Calculated properties

At the r²SCAN level, BaLaS$_2$F in P4/nmm shows a unit cell volume of 261.6 Å³ and a number of atoms in the cell of 10.

According to HSE06+D3, NaTaSiO$_5$ in C2/c has a conventional cell volume of 380.5 Å³ and a number of atoms in the cell of 32.

At the LDA level, CdN$_2$ in I4/mmm shows a volume of the unit cell of 193.8 Å³, a number of atoms in the cell of 6 and a volume per atom of 32.31 Å³.

According to SevenNet-0 (machine-learned potential), Pb2HfZrO6 in Pmm2 has a volume of the unit cell (10 atoms) of 148.9 Å³ and a volume per atom of 14.89 Å³.

According to r²SCAN, YRh$_3$C in Pm$\bar{3}$m has a unit-cell volume of 71.50 Å³, a number of atoms in the cell of 5 and a volume per atom of 14.30 Å³.

At the PET-MAD-S 1.6 (machine-learned potential) level, CuBSSe in I2$_1$2$_1$2$_1$ shows a unit cell volume (Z = 4) of 246.6 Å³ and a volume per atom of 15.41 Å³.

At the GGA-PBEsol level, MgZnO$_2$ in P3m1 shows a conventional cell volume of 114.5 Å³ and a number of atoms in the cell of 12.

At the AM05 level, BiTaSe4 in Cmmm shows a volume of the unit cell of 338.1 Å³ and a number of formula units Z of 2.

According to r²SCAN, NaGaSiF$_6$ in P312 has a cell volume (Z = 1) of 133.7 Å³ and a volume per atom of 14.85 Å³.

According to GGA-PBEsol, Ir$_3$ZnGa$_2$ in P4/mmm has a conventional cell volume of 81.45 Å³ and a number of formula units Z of 1.

According to rigid-ion Morse (force field), clinopyroxene MgGeO3 in C2/c has a cell volume V of 464.3 Å³, a number of atoms in the cell of 40 and a volume per atom of 11.61 Å³.

According to PET-OMat-S (machine-learned potential), BeZn$_2$Se$_2$Te in P3m1 has a cell volume V of 139.9 Å³, a number of atoms in the cell of 6 and a volume per atom of 23.32 Å³.

According to SevenNet-0 (machine-learned potential), Pt$_2$In$_3$ in P$\bar{3}$m1 has a volume of the unit cell of 104.5 Å³ and a number of formula units Z of 1.

According to MACE-MPA-0 (machine-learned potential), In$_3$Cu$_3$Sn$_2$ in Pmm2 has a cell volume (8 atoms) of 172.4 Å³ and a volume per atom of 21.55 Å³.

According to PET-OMAD-S (machine-learned potential), HfSnO4 in Pmmm has a cell volume V (12 atoms) of 147.5 Å³.

According to r²SCAN, ScMo3N6 in P63/mcm has a unit cell volume of 406.4 Å³, a number of formula units Z of 4 and a volume per atom of 10.16 Å³.

At the r²SCAN level, K$_2$Au$_3$ in Immm shows a volume of the conventional unit cell of 270.3 Å³ and a number of atoms in the cell of 10.

According to r2SCAN+rVV10, C$_5$H$_{11}$NO in Fdd2 has a unit cell volume (Z = 16) of 2223 Å³ and a volume per atom of 7.720 Å³.

According to MACE-MPA-0 (machine-learned potential), D022 NbPd3 in I4/mmm has a unit cell volume (8 atoms) of 125.6 Å³.

At the MACE-MPA-0 (machine-learned potential) level, AlLaPt in P4/nmm shows a unit cell volume (Z = 2) of 133.4 Å³.

According to PET-OMat-S+D3(BJ) (machine-learned potential), RbGdS$_2$ in R$\bar{3}$m has a unit cell volume (hexagonal axes) of 326.7 Å³ and a number of atoms in the cell of 12.

According to GGA-PBEsol, zinc-blende GaSb in F-43m has a cell volume of 227.9 Å³, a number of formula units Z of 4 and a volume per atom of 28.49 Å³.

According to GGA-PBEsol, Sc$_4$Sb$_3$As in Pm$\bar{3}$m has a conventional cell volume (8 atoms) of 187.3 Å³.

At the r²SCAN level, Nb$_3$VO$_{10}$ in C2/m shows a conventional cell volume of 858.5 Å³ and a number of formula units Z of 4.

At the MACE-MPA-0 (machine-learned potential) level, CsRbNaAs in P6$_3$mc shows a unit cell volume of 323.1 Å³ and a number of atoms in the cell of 8.

At the MACE-MPA-0 (machine-learned potential) level, BiSb$_3$ in R$\bar{3}$m shows a cell volume V (hexagonal axes, Z = 6) of 809.8 Å³.

At the HSE06+D3 level, GaSn$_4$I$_6$Br$_3$Cl$_4$ in P$\bar{3}$ shows a volume of the conventional unit cell of 1355 Å³ and a number of formula units Z of 2.

At the PET-MAD-S 1.6 (machine-learned potential) level, NaAuTe in F-43m shows a unit cell volume of 298.8 Å³ and a number of atoms in the cell of 12.

At the r²SCAN level, LiY$_2$Rh$_3$ in R$\bar{3}$m shows a unit cell volume (hexagonal axes) of 311.6 Å³, a number of atoms in the cell of 18 and a volume per atom of 17.31 Å³.

According to GGA-PBEsol, VNb2N3 in P-6m2 has a unit cell volume of 59.63 Å³, a number of atoms in the cell of 6 and a volume per atom of 9.938 Å³.

At the GGA-PBE level, HfWO$_5$ in I4mm shows a cell volume V of 275.4 Å³, a number of formula units Z of 2 and a volume per atom of 19.67 Å³.

At the r2SCAN+rVV10 level, Cs2AmCl4 in I4/mmm shows a conventional cell volume (14 atoms) of 530.3 Å³ and a volume per atom of 37.88 Å³.